First-principles data

Al4SbSe3 (I4/mmm) was studied in MACE-MPA-0 (machine-learned potential), where its elastic constant C44 equals 24.35 GPa, its Hill-averaged Poisson ratio equals 0.266, its vL (polycrystal) equals 4.779 km s⁻¹, its transverse sound velocity vt of the polycrystalline aggregate equals 2.699 km s⁻¹ and its θD from elastic constants equals 323.9 K. Experiment gives SiC (cubic, F-43m) a smallest direct gap of 6.0 eV (300 K). 6H-SiC (P6₃mc, #186) was studied in DFT (r2SCAN), where its computed minimum direct energy gap equals 3.55 eV. Within DFT (r2SCAN), MgNiSi2 (Cmcm) is found to have an average partial charge on magnesium by Bader partitioning of 1.62 e, an average partial charge on nickel by Bader partitioning of -1.13 e and an average partial charge on silicon by Bader partitioning of -0.25 e. ScMg₂ (P6/mmm, #191) was studied in DFT (r2SCAN), where its real part of the dielectric constant at a wavelength of 633 nm equals -9.2 and its ε″(633 nm) equals 12.